Computed values

- trigonal TiTaS₃Se [No. 156]: PBEsol+DMFT electronic heat capacity coefficient γ 6.396 mJ/(mol K²)